DFT results

- CrAu5 (C2/m): r²SCAN N(E<sub>F</sub>) 0.29 per eV per atom
- WRu3Ge4 (R3): HSE06 (remark: without LO-TO splitting) highest-frequency Γ mode without LO–TO splitting 303 cm⁻¹
- (22-1)-oriented P surface (C2/m, No. 12): r2SCAN+D4 specific surface energy 0.14 J/m2
- CaCoS<sub>2</sub>O<sub>8</sub> (C2/m, No. 12): r²SCAN largest on-site spin moment 2.655 Bohr magnetons
- Fr₂NaRuF₆ (Fm-3m, cubic): r²SCAN magnitude of the Ru spin magnetic moment with spin-orbit coupling 0.64 Bohr magnetons, net spin moment with SOC 0.99 μB per formula unit
- Nb<sub>0.8</sub>Zr<sub>0.2</sub>O<sub>2.4</sub> deposited on 4H-SiC: r²SCAN (remark: a learned potential made the glass) volumetric mass density of the gate dielectric 3.65 g/cm³, high-frequency dielectric constant of the insulator 3.72
- Ca<sub>3</sub>Cu<sub>11</sub> (Immm, No. 71): r²SCAN volume-normalised absorption cross-section of a small spherical particle in water over 400–700 nm 26 μm²/μm³, volume-normalised absorption cross-section of a small spherical particle in water over 700–1350 nm 4.3 μm²/μm³
- crystalline V3MoN4 on amorphous HfO2 with 2 O/nm² between them: r2SCAN with HSE06 band edges (remark: a learned potential made the glass; doubtful) p-SBH 3.335 eV
- CrTeI (P3m1): r2SCAN+rVV10 magnetic moment per atom 1.00 Bohr magnetons per atom
- C₁₀H₁₂CoNO₇P (P1̄, #2): r2SCAN+rVV10 intralayer electron effective mass 3.3 mₑ, density-of-states mass of conduction electrons 3.7 mₑ, CB effective density of states at 300 K 1.8e+20 cm^-3, energy difference from the first conduction band to the next with the same spin 0.00 eV, m<sub>h</sub>* (DOS) 12 mₑ, effective density of states at the valence band edge at 300 K 1.1e+21 cm^-3
- TaW<sub>6</sub>Ir (P4/nmm, No. 129): r²SCAN calculated density 19.10 g/cm³, decomposition energy (negative if stable) 65 meV per atom, E<sub>coh</sub> 7.96 eV per atom, density of states at the Fermi level 0.55 per eV per atom
- ZnVO(SeO<sub>3</sub>)<sub>2</sub> (P2<sub>1</sub>/c, No. 14): r2SCAN+U (remark: without LO-TO splitting) highest-frequency Γ mode without LO–TO splitting 1016 cm⁻¹